| formula | unit-cell volume [Å³], measured |
|---|---|
| Tl2Ba2CuO6 (tetragonal, I4/mmm, Z = 2) | 348.1 |